[r²SCAN with HSE06 band edges] monoclinic Hf3SnO8 (hafnium tin oxide) (P2, monoclinic), N_O center, site 2e at 0.23 0.92 0.33: unpaired electrons (charge +1) = 2, unpaired electrons (charge 0) = 1, unpaired electrons (charge -1) = 0.00
[r²SCAN+rVV10 with HSE06 band edges] alpha-germanium monoselenide (Pnma, orthorhombic), F_Se center: unpaired electrons (charge +1) = 0.00, unpaired electrons (charge 0) = 1, unpaired electrons (charge -1) = 0.00
[r²SCAN with HSE06 band edges] H-lanthanum borate (P2_1/m, monoclinic), Zr_La center (remark: further charges may be stable): unpaired electrons (charge +1) = 0.00, unpaired electrons (charge 0) = 1, unpaired electrons (charge -1) = 2, unpaired electrons (charge -3) = 0.00
[r²SCAN with HSE06 band edges] triclinic MoPr2B2O9 (P-1, triclinic), Mo_i center (remark: further charges may be stable): unpaired electrons (charge +6) = 0.00, unpaired electrons (charge +5) = 1, unpaired electrons (charge +3) = 1, unpaired electrons (charge +2) = 0.00, unpaired electrons (charge +1) = 1, unpaired electrons (charge 0) = 2
[r²SCAN with HSE06 band edges] aragonite CaCO3 (Pnma), interstitial Li: unpaired electrons (charge +1) = 0.00, unpaired electrons (charge 0) = 1
[r²SCAN with HSE06 band edges] tetragonal Ga2CuAsSe2 (I-4m2, tetragonal), Vac_Se center (remark: further charges may be stable): unpaired electrons (charge 0) = 0.00, unpaired electrons (charge -1) = 1, unpaired electrons (charge -2) = 0.00
[r²SCAN+rVV10 with HSE06 band edges] 4H-tin(IV) sulfide, Vac_Sn center: unpaired electrons (charge +4) = 0.00, unpaired electrons (charge +2) = 0.00, unpaired electrons (charge +1) = 1, unpaired electrons (charge 0) = 0.00, unpaired electrons (charge -2) = 0.00
[r²SCAN with HSE06 band edges] trigonal AgScSe2 (silver scandium selenide) (P-3m1, trigonal), As_Se center: unpaired electrons (charge 0) = 1, unpaired electrons (charge -1) = 0.00